{"compound": "In9GaPb2", "space_group": "P4/mmm", "system": "+1.5% biaxial strain in the (010) plane, other dimensions held", "method": "r2SCAN meta-GGA", "density of states N(E) averaged over approximately E_F ± 0.4 eV [states/eV per atom]": 0.468, "E(ε) − E(0) [meV atom⁻¹]": 3.367, "mean in-plane stress σ_∥ (positive = tensile) [GPa]": 1.325}
{"compound": "Sc₂ZrRh₃Ge₃", "space_group": "Amm2", "method": "r2SCAN meta-GGA", "magnitude of e²qQ/h at the Zr site [MHz]": 4.37, "max. NQR freq. (Zr) [MHz]": 1.31}
{"compound": "Sc₃MgC", "space_group": "Pm-3m", "method": "r2SCAN meta-GGA", "total magnetic moment per atom [Bohr magnetons per atom]": 0.19}
{"compound": "La₅AgSe₈", "space_group": "I-4", "method": "r²SCAN+rVV10 and r²SCAN", "centre wavenumber of the strongest Raman band [cm^-1]": 151, "percentage share of the strongest Raman line in the spectrum's area": 15, "Raman efficiency dS/dΩ of the most intense line [×10⁻⁹ per cm per sr]": 400, "Raman scattering efficiency integrated over the whole spectrum [×10⁻⁹ per cm per sr]": 2700, "mean ε_∞": 8.55}
{"compound": "WPbO₄", "space_group": "P2₁3", "method": "r²SCAN+rVV10", "effective mass of electrons [m₀]": 2.99}
{"compound": "Mg4Co7P6", "space_group": "Im-3m", "method": "r2SCAN meta-GGA", "volume [Å³/atom]": 12.0}
{"compound": "KMgCl₂F", "space_group": "P4/mmm", "method": "r²SCAN + SOC", "r²SCAN energy gap with spin-orbit interaction [eV]": 6.14}
{"compound": "CrVO4-type PVO₄", "space_group": "Cmcm", "system": "90° spin spiral", "method": "HSE03", "total magnetic moment per atom [Bohr magnetons per atom]": 0.00}
{"compound": "Sr₂NdRuO₆", "space_group": "Fm-3m", "method": "SevenNet-l3i5 (machine-learned potential)", "volume [Å³/atom]": 15.3}
{"compound": "CdTe(110) (F-43m) on top of Sr₃Ti₂O₇(001) (I4/mmm)", "method": "r²SCAN+rVV10", "ideal work of separation (W_sep) [J m⁻²]": 0.40, "closest atomic contact across the interface [Å]": 2.20, "interfacial dipole [eV]": 2.15}
{"compound": "Ca₂TiVO₆", "space_group": "P2₁/c", "method": "HSE06 hybrid DFT", "computed direct band gap [eV]": 2.18}
{"compound": "Ca₂NiPdO₆", "space_group": "C2/m", "method": "r2SCAN meta-GGA", "clamped-ion permittivity ε_∞ computed with the r2SCAN functional": 9.52}
{"compound": "Zn2Cd2SeTe3", "space_group": "Amm2", "method": "r2SCAN meta-GGA", "volume [Å³/atom]": 30.2}
{"compound": "B6O", "space_group": "R-3m", "system": "C on O's site", "method": "r²SCAN with HSE06 band edges", "remark": "further charges may be stable", "emission bandwidth at 300 K for hole capture by a center of charge -1 [eV]": 0.29}
{"compound": "Ba3Bi2TeO9", "space_group": "P-3c1", "method": "r²SCAN + SOC", "electrical conductivity per relaxation time σ/τ of the undoped material at 900 K [×10¹⁸ per Ω m s]": 0.00015}
{"compound": "YRh₆Zn₅", "space_group": "Immm", "method": "r2SCAN meta-GGA", "optical reflectivity R at 450 nm [%]": 48, "optical reflectivity R at 550 nm [%]": 51, "optical reflectivity R at 633 nm [%]": 52, "optical reflectivity R at 650 nm [%]": 52}
{"compound": "Ti2Ni2GaSb", "space_group": "I-42d", "method": "r²SCAN with HSE06 band edges", "p-type pinning energy E_pin(p) − E_VBM [eV]": 0.46, "n-type doping limit below the CBM [eV]": -0.43}
{"compound": "BaNi₂In", "space_group": "R-3m", "method": "r2SCAN meta-GGA", "orbital-resolved DOS at E_F for Ba 5d (eV⁻¹ per Ba atom)": 0.32, "orbital-resolved DOS at E_F for Ni 3d (eV⁻¹ per Ni atom)": 0.61, "orbital-resolved DOS at E_F for In 5s (eV⁻¹ per In atom)": 0.029, "orbital-resolved DOS at E_F for In 5p (eV⁻¹ per In atom)": 0.51}
{"compound": "Co₂Pt₃Cu", "space_group": "P4/mmm", "method": "r²SCAN + SOC", "μ₀M_spin [T]": 0.76}
{"compound": "CsTlSeO3", "space_group": "P-3m1", "method": "r2SCAN meta-GGA", "principal component of the electric field gradient at the oxygen site [×10²¹ V/m²]": 13.8, "η_Q(O)": 0.01, "magnitude of e²qQ/h at the O site [MHz]": 8.55, "max. NQR freq. (O) [MHz]": 2.57}
{"compound": "SmOF", "space_group": "R-3m", "system": "Zr on Sm's site", "method": "r²SCAN with HSE06 band edges", "zero-phonon line for hole capture in charge state 0 [eV]": 5.31, "Franck–Condon shift for hole capture at charge 0 [eV]": 1.20, "average phonon energy ⟨ħω⟩ for hole trapping at a defect of charge 0 [meV]": 59, "lower bound on the HR factor for hole capture at charge 0": 20.2, "classical energy barrier for hole capture by multiphonon emission at charge 0 [eV]": 3.53, "emission peak energy for radiative hole capture in charge state 0 [eV]": 4.12}
{"compound": "CaIrSn2", "space_group": "Cmcm", "system": "+3% shear strain between [010] and [001]", "method": "PET-OMat-S (machine-learned potential)", "E(ε) − E(0) [meV atom⁻¹]": 1.992, "τ_shear [GPa]": 0.913}
{"compound": "BaBi₆O₄(AsO₄)₄", "space_group": "P-1", "method": "HSE06 hybrid DFT", "computed direct band gap [eV]": 4.71, "computed E_g^SOC [eV]": 4.16, "computed direct band gap with SOC [eV]": 4.19}
{"compound": "BaRhInGe", "space_group": "P4/nmm", "method": "r2SCAN meta-GGA", "volume [Å³/atom]": 27.4}
{"compound": "Na3POS3", "space_group": "Cmc21", "system": "at 300 K", "method": "r2SCAN meta-GGA", "κ_ph ∥ a [W/m·K]": 1.1, "phonon thermal conductivity along b [W/m·K]": 0.93}
{"compound": "dicesium neptunyl tetrachloride (Cs₂NpO₂Cl₄)", "space_group": "I4/mmm", "method": "HSE06 hybrid DFT", "computed band gap [eV]": 3.55}
{"compound": "CsCl-type lead telluride", "method": "WC", "density of states N(E) averaged over approximately E_F ± 0.2 eV [states/eV per atom]": 0.615, "average Fermi velocity [10⁵ m/s]": 6.597}
{"compound": "InBiTa₂O₈", "space_group": "P-1", "system": "biaxially strained by +1.6% in the (001) plane, cell otherwise fixed", "method": "r²SCAN+SOC", "computed band gap [eV]": 3.43}
{"compound": "(110)-oriented AgCuInGaTe₄ surface", "space_group": "I-4", "system": "Te-terminated, with AgGa beneath and, on the other side, CuInTe₂-terminated, with Te beneath", "method": "r²SCAN+rVV10", "avg. surface energy γ_s [J m⁻²]": 0.44, "azimuthally averaged mean surface stress (tensile > 0) [N/m]": 0.5}
{"compound": "Ba₂TiS₄", "space_group": "P2₁/m", "system": "native S interstitial, at the allowed chemical potentials that minimize its formation energy", "method": "r²SCAN+rVV10 with HSE06 band edges", "ΔE_f(q = +2) with the Fermi energy at the VBM [eV]": -0.02, "ΔE_f(q = +1) with the Fermi energy at the VBM [eV]": 0.51, "ΔE_f(q = 0) with the Fermi energy at the VBM [eV]": 0.54, "ΔE_f(q = -1) with the Fermi energy at the VBM [eV]": 3.33, "ΔE_f(q = -2) with the Fermi energy at the VBM [eV]": 5.82}
{"compound": "(011)-oriented TaSn₂ surface", "space_group": "Fddd", "system": "Sn-terminated, with Ta beneath", "method": "r2SCAN meta-GGA", "surface energy per unit area [J m⁻²]": 1.15}
{"compound": "Rb₄U₃SnS₁₂", "space_group": "Im-3m", "method": "r²SCAN+rVV10", "electron effective mass for density of states calculations [m₀]": 6.7, "effective density of states in the conduction band at 300 K [per cm³]": 4.4e+20, "energy of the next conduction band above the lowest one [eV]": 0.00, "hole effective mass m_p* [m₀]": 47, "hole density-of-states effective mass [m₀]": 23, "effective valence band density of states (300 K) [per cm³]": 2.7e+21}